compound	space group	system	method	remark	result	lab value
Sc2PaIO8	Cmmm	-	r²SCAN	-	energy above the ground-state hull 127 meV atom⁻¹; E_coh 5.92 eV atom⁻¹; calculated density 6.01 g/cm^3; E_form (SOC) -2.722 eV atom⁻¹	-
(0 0 1)-oriented Sb₅Sc₄Ti surface	I4/mmm, no. 139	14.4 Å thick film	WC	-	vacuum work function 4.1 eV	-
SbTaO4	Cmc21	-	GGA-PBEsol	doubtful	harmonic mean of the directional hole effective masses 2.067 m0	-
AgHf₂Mn	P4/mmm, no. 123	-	r²SCAN	-	450 nm reflectance 49 %; 550 nm reflectance 50 %; 633 nm reflectance 47 %; 650 nm reflectance 48 %	-
O₆SbTiY	P3̄1c, no. 163	temp. 300 K	r²SCAN	-	lattice thermal conductivity along the a axis within a single 100 nm grain 5.6 W m⁻¹ K⁻¹; b-axis κ_ph within one 100 nm crystallite 5.6 W m⁻¹ K⁻¹; c-axis κ_ph within one 100 nm crystallite 4.7 W m⁻¹ K⁻¹	-
BeBr₄Se₄Zn₅	Cmm2, no. 35	-	HSE	-	calculated energy gap 3.3 eV	-
anti-CdI2-type ditantalum carbide	-	Al at the Ta position (Al_{Ta}), 1 out of 18	r²SCAN+SOC	-	ΔE_sub 1.9 eV	-
non-crystalline Ga₂₃Zn₂₁.₂O₅₅.₈	-	-	r²SCAN+rVV10	a learned potential made the glass	mass density (ρ) 5.268 g/cm^3; Young's modulus (Y) 98.242 GPa; mean cationic coordination number ⟨CN⟩ 4.391; mean bond length ⟨d⟩ 1.934 Å; ΔE_form -1.801 eV atom⁻¹	-
NaGaCl3Br	Cm	-	evGW0@r²SCAN	-	calculated direct gap E_g,dir 7.458 eV	-
C₄Er₄Ni₁₃	Cmmm, no. 65	-	r²SCAN	-	density of electronic states at ε_F 0.47 per eV per atom	-
Na₃Se₆Sm₂Tm	C2/m, no. 12	-	r²SCAN+rVV10 shifted to the HSE06 gap	-	long-wavelength index of refraction 2.38; ε_∞ 5.66; refractive index n (λ = 589 nm) 2.54; birefringence in the long-wavelength limit 0.137; double refraction for 589 nm light 0.186; Abbe number V_d 11	-
KCuSn2Te3	P63mc	-	HSEsol	-	formation energy per atom -0.5 eV atom⁻¹	-
BiS₃Y	P2₁/m, no. 11	conduction electrons	HSE06 + spin-orbit coupling	-	thermopower S with 1e+18 carriers/cm³ at 900 K -699 uV/K; thermopower S with 1e+19 carriers/cm³ at 900 K -501 uV/K; thermopower S with 1e+20 carriers/cm³ at 900 K -304 uV/K; thermopower S with 1e+21 carriers/cm³ at 900 K -113 uV/K	-
BaGaSn	P3m1, no. 156	-	r²SCAN	-	Ba 5d partial density of states at the Fermi level per eV per Ba atom 0.61; Ga 4s partial density of states at the Fermi level per eV per Ga atom 0.044; Ga 4p partial density of states at the Fermi level per eV per Ga atom 0.29; Sn 5s partial density of states at the Fermi level per eV per Sn atom 0.014; Sn 5p partial density of states at the Fermi level per eV per Sn atom 0.29	-
zinc-blende cadmium(II) selenide	F4̄3m, no. 216	uniaxial [111] strain of -2.4%	DD-r²SCANH	-	calculated direct gap E_g,dir 1.468 eV	unstrained CdSe (sphalerite, F-43m): band gap 1.7 eV (300 K, direct)
NiO₈Se₂Sr	R3̄, no. 148	-	r²SCAN+U	-	average on-site harmonic force constant for strontium 50 N/m; average on-site harmonic force constant for nickel 186 N/m; average on-site harmonic force constant for selenium 941 N/m; average on-site harmonic force constant for oxygen 265 N/m	-
Y3Zr	Pmm2	-	DFT-LDA	-	calculated energy gap 0.0 eV	-
AsLa₈P₃S₄	R3̄m, no. 166	-	r²SCAN+rVV10	-	Bader volume averaged over La sites 22.6 Å^3; Bader volume averaged over As sites 33.4 Å^3; Bader volume averaged over P sites 31.8 Å^3; Bader volume averaged over S sites 29.5 Å^3	-
InMg₅Sn₆	Immm, no. 71	-	r²SCAN	-	elastic modulus c11 61.3 GPa; elastic modulus c12 35.1 GPa; elastic modulus c13 52.8 GPa; elastic modulus c22 74.2 GPa; elastic modulus c23 38.3 GPa; elastic modulus c33 62.0 GPa	-
ordered ScGe₀.₅Si₀.₅	P2₁/m, no. 11	-	r²SCAN	-	lightness in the CIE L*a*b* color space 71; CIE 1976 a* coordinate 0.00; b* coordinate in CIELAB colour space -4; chroma in the CIE L*a*b* colour space 4	-
Mg3MnO4	Cmmm	-	r²SCAN+U	-	elastic modulus c44 129 GPa; elastic modulus c55 90.0 GPa; elastic modulus c66 131 GPa	-
Hf₂K₂MnSe₆	C2/m, no. 12	-	r²SCAN+rVV10	-	modulus of the Mn atomic spin moment with SO coupling 4.42 μ_B	-
Li₂O₂ (dilithium peroxide)	P6̄2m, no. 189	Li-site vacancy (V_{Li}), Wyckoff site 3g, x = 0.64, y = 0, z = 0.5	HSE	further charges may be stable	(0/-) charge transition level above the VBM 0.83 eV; (0/-) charge transition level below the CBM 3.40 eV	-
Ta5As4	I4/m	-	r²SCAN	-	phonon energy at which the cumulative resistivity at 77 K reaches 50% of its total 15 meV	-
stannite Cu₂HgS₄Sn	-	-	r²SCAN + spin-orbit coupling	The undoped crystal's own electrons and holes change the coefficient by 10 μV/K or more up to 10¹⁹ per cm³ at 300 K, up to 10²⁰ at 600 K and up to 10²⁰ at 900 K, and the second set's often at heavier doping and lower temperature too. Those values, of which some even have their sign reversed, hang on the gap, and on giving electrons and holes the same relaxation time. r2SCAN usually makes a gap too narrow. HSE06 gives these bands a gap of 0.70 eV	σ/τ at zero doping and T = 300 K 0.58 ×10¹⁸ per Ω m s; σ/τ at zero doping and T = 600 K 1.8 ×10¹⁸ per Ω m s; σ/τ at zero doping and T = 900 K 3.5 ×10¹⁸ per Ω m s	-
VO(OH)2	C2/c	-	r²SCAN+U+rVV10 shifted to the HSE06 gap	-	principal refractive index at 589 nm (axis close to the bc-plane normal) 1.85; 589 nm refractive index for polarization 10° off the c-axis 1.88; n_b(589 nm) 2.27	refractive index 1.9 (duttonite, at 589 nm, mineral optical data)
HfMn	Pm3̄m, no. 221	-	r²SCAN	-	atomic volume 18 Å³/atom	-
GaNi₆Sc₂	C2/m, no. 12	-	r²SCAN	metallic, and in good metals electrons carry most of the heat	Pugh ratio (K/G) 3.09; v_l 5.58 km s⁻¹; transverse wave speed c_T 2.65 km s⁻¹; average sound velocity 2.98 km s⁻¹; Debye characteristic temperature 376 K; minimum lattice thermal conductivity 1.1 W m⁻¹ K⁻¹	-
Au4ZnAl	C2/c	-	r²SCAN	-	Bader volume averaged over Au sites 21.2 Å^3; Bader volume averaged over Zn sites 11.5 Å^3; Bader volume averaged over Al sites 6.2 Å^3	-
diamond cubic Si	Fd-3m	Ga on Si's site next to interstitial Si	HSE	Ga_Si–Si_i(+1) has rearranged away from the named sites	binding energy of the complex (energy cost of separating the pair) for Ga_{Si}′ + Siᵢ•• → (Ga_{Si}–Siᵢ)• 1.76 eV	-
MnO₄V	Pmc2₁, no. 26	-	r²SCAN-L	-	DOS near E_F (about ±0.4 eV) 0.344 states/eV per atom; spin polarisation of the electronic states near the Fermi level 51.20 %; largest on-site spin moment 2.849 μ_B	-
IrSiV	Pnma, no. 62	-	r²SCAN	-	elastic modulus c11 295 GPa; elastic modulus c12 115 GPa; elastic modulus c13 132 GPa; elastic modulus c22 381 GPa; elastic modulus c23 163 GPa; elastic modulus c33 441 GPa	-